{"compound": "Ba3SrZn4In4", "space_group": "Pm, No. 6", "method": "DFT (r2SCAN)", "mean distance from Ba to its 16 nearest neighbours [Å]": 3.746, "mean distance from Sr to its 16 nearest neighbours [Å]": 3.696}